Computed values

Q: What does r²SCAN give for SnCP2H5I3 in Amm2?
A: The cell volume is 627.6 Å³ and the number of atoms in the cell is 24.